DFT results

- ScZn$_2$Al$_2$ in I4/mmm: r²SCAN quadrupole coupling size (Zn) 7.01 MHz, highest NQR line (Zn) 2.10 MHz, field gradient Vzz (Al) -0.69 ×10²¹ V/m², field gradient's asymmetry (Al) 0.00, quadrupole coupling size (Al) 2.45 MHz, highest NQR line (Al) 0.736 MHz
- RbKSnCl$_4$ in I4mm: r²SCAN+rVV10 quadrupole coupling size (K) 2.02 MHz, highest NQR line (K) 1.01 MHz, field gradient Vzz (Sn) -1.51 ×10²¹ V/m², field gradient's asymmetry (Sn) 0.00
- BaIn$_2$Te$_4$ in I4/m: r²SCAN+rVV10 quadrupole coupling size (In) 3.46 MHz, highest NQR line (In) 0.577 MHz, field gradient Vzz (Te) -35.2 ×10²¹ V/m², field gradient's asymmetry (Te) 0.00
- cesium hydrogen sulfate in P2$_1$/m: r²SCAN quadrupole coupling size (H) 0.030 MHz, highest NQR line (H) 0.028 MHz, field gradient Vzz (S) -4.14 ×10²¹ V/m², field gradient's asymmetry (S) 0.78, quadrupole coupling size (S) 6.94 MHz, highest NQR line (S) 3.81 MHz
- K$_3$NaCu$_2$F$_9$ in P$\bar{3}$m1: r²SCAN quadrupole coupling size (Cu) 72.5 MHz, highest NQR line (Cu) 36.3 MHz
- lithium scandium tungstate in C2/c: r²SCAN quadrupole coupling size (Sc) 10.5 MHz, highest NQR line (Sc) 2.18 MHz, field gradient Vzz (W) 21.7 ×10²¹ V/m², field gradient's asymmetry (W) 0.54
- Ba$_5$IrIn in C2/c: r²SCAN quadrupole coupling size (In) 66.1 MHz, highest NQR line (In) 11.0 MHz
- CaTaIr$_2$Al in I$\bar{4}$m2: r²SCAN quadrupole coupling size (Ta) 507 MHz, highest NQR line (Ta) 109 MHz, field gradient Vzz (Al) 0.84 ×10²¹ V/m², field gradient's asymmetry (Al) 0.00, quadrupole coupling size (Al) 2.98 MHz, highest NQR line (Al) 0.893 MHz
- Nb$_2$PdSn in Immm: r²SCAN quadrupole coupling size (Pd) 147 MHz, highest NQR line (Pd) 43.9 MHz, field gradient Vzz (Sn) -12.5 ×10²¹ V/m², field gradient's asymmetry (Sn) 0.19
- Cs$_2$KSb in P6$_3$/mmc: r²SCAN+rVV10 quadrupole coupling size (K) 5.69 MHz, highest NQR line (K) 2.85 MHz, field gradient Vzz (Sb) 0.65 ×10²¹ V/m², field gradient's asymmetry (Sb) 0.00, quadrupole coupling size (Sb) 8.49 MHz, highest NQR line (Sb) 2.55 MHz
- Sc2Ti2Sn2O in I4/mmm: r²SCAN quadrupole coupling size (O) 0.512 MHz, highest NQR line (O) 0.136 MHz
- LiGa(SeO$_3$)$_2$ in I$\bar{4}$2d: r²SCAN quadrupole coupling size (Ga) 4.30 MHz, highest NQR line (Ga) 2.27 MHz, field gradient Vzz (Se) -35.1 ×10²¹ V/m², field gradient's asymmetry (Se) 0.10
- manganese borohydride in I4$_1$/acd: r²SCAN quadrupole coupling size (B) 0.398 MHz, highest NQR line (B) 0.199 MHz
- Ca2Co2Rh2IrB4 in Fmmm: r²SCAN quadrupole coupling size (B) 0.798 MHz, highest NQR line (B) 0.425 MHz
- BaVOF$_4$ in Fdd2: r²SCAN+U quadrupole coupling size (V) 7.09 MHz, highest NQR line (V) 1.48 MHz, field gradient Vzz (O) -2.07 ×10²¹ V/m², field gradient's asymmetry (O) 0.41, quadrupole coupling size (O) 1.28 MHz, highest NQR line (O) 0.374 MHz
- SrGeSe$_3$ in C2/m: r²SCAN+rVV10 quadrupole coupling size (Ge) 29.9 MHz, highest NQR line (Ge) 4.62 MHz
- Ba$_2$CaPd$_4$Ge$_3$ in P$\bar{4}$m2: r²SCAN quadrupole coupling size (Ca) 3.93 MHz, highest NQR line (Ca) 0.841 MHz
- Sc$_2$MgZn$_8$ in Immm: r²SCAN quadrupole coupling size (Mg) 3.30 MHz, highest NQR line (Mg) 0.957 MHz
- Ca2Au3ZnGe4 in P-4m2: r²SCAN quadrupole coupling size (Zn) 7.83 MHz, highest NQR line (Zn) 2.35 MHz
- SrAg6Zn2 in P4/mmm: r²SCAN quadrupole coupling size (Zn) 10.2 MHz, highest NQR line (Zn) 3.05 MHz
- MgVF5 in P21/c: r²SCAN+U quadrupole coupling size (V) 8.20 MHz, highest NQR line (V) 1.75 MHz
- Hf$_3$Ni$_2$Cu$_4$ in P$\bar{6}$2m: r²SCAN quadrupole coupling size (Ni) 23.0 MHz, highest NQR line (Ni) 11.5 MHz
- MgPtGe in Pnma: r²SCAN quadrupole coupling size (Ge) 28.1 MHz, highest NQR line (Ge) 4.33 MHz
- Cs$_2$NpO$_2$S$_2$ in C2/m: r²SCAN+rVV10 quadrupole coupling size (O) 1.32 MHz, highest NQR line (O) 0.386 MHz, field gradient Vzz (S) -5.92 ×10²¹ V/m², field gradient's asymmetry (S) 0.04, quadrupole coupling size (S) 9.94 MHz, highest NQR line (S) 4.97 MHz